Calculated properties

RuGa<sub>3</sub> (P4<sub>2</sub>/mnm) was studied in DFT-r2SCAN, where its K<sub>0</sub> equals 123 GPa.